DFT results

| Formula | Symmetry | Theory | Remark | Result |
|---|---|---|---|---|
| ordered Hf0.5Ti0.5O2 | I-4m2, #119 | DFT (LDA) | doubtful | conventional cell volume (12 atoms) 147.6 Å³ |
| ZrMgO3 | P4mm, #99 | r2SCAN+D3(BJ) | - | unit-cell volume 69.73 Å³; number of formula units Z 1 |